Calculated properties

## orthorhombic RhSr2 [#62]
r2SCAN meta-GGA results
computed band-gap energy: 0.00 eV

## cubic CuY2Te4 [#227]
HSE06 hybrid DFT results
computed band-gap energy: 0.00 eV

## hexagonal Ta3MgB8 [#191]
rev-vdW-DF2 results
computed band-gap energy: 0.00 eV

## rhombohedral AlCuP2S6 [#146]
HSE06 hybrid DFT results
computed band-gap energy: 3.23 eV